{"formula": "Zn3(AsO4)2·4H2O", "sg": "P-1, triclinic", "xc": "r2SCAN", "isochoric specific heat capacity (298 K) [J/g·K]": 0.674}